* ScCo4Ga8 (I4/mmm): r²SCAN bulk modulus 126 GPa
* Sc5ZrN4 (C2/m): r²SCAN bulk modulus 150 GPa
* BaSr3In6Ga2Ge15 (R3): r²SCAN bulk modulus 48 GPa
* Y5V2O12 (P-1): r²SCAN+U bulk modulus 159 GPa
* Sc4Co2RhGa (R-3m): r²SCAN bulk modulus 105 GPa
* HfNb5 (Cmmm): r²SCAN bulk modulus 157 GPa
* potassium bromide (KBr) (Pm-3m): r²SCAN bulk modulus 19 GPa [experiment: bulk modulus = 17 GPa (CsCl structure, high-pressure phase, equation-of-state fit extrapolated to zero pressure, high-pressure X-ray diffraction)]
* Ba(OH)Cl·2H2O (P4/nmm): r²SCAN+rVV10 bulk modulus 31 GPa
* InSiTe3 (R-3): r²SCAN+rVV10 bulk modulus 27 GPa
* B2 YMg (Pm-3m): PBE+D3 bulk modulus 42 GPa [experiment: bulk modulus = 42 GPa (Voigt average from measured stiffnesses)]
* MoNiRh2 (Pmmn): r²SCAN bulk modulus 278 GPa
* CaTcF6 (P312): PET-MAD-S 1.6 (machine-learned potential) bulk modulus 34 GPa